First-principles data

PET-OMat-S (machine-learned potential) gives LaPd₄Al₃ [R3̄m] a volume of the unit cell (hexagonal axes) of 431.6 Å³ and a number of formula units Z of 3.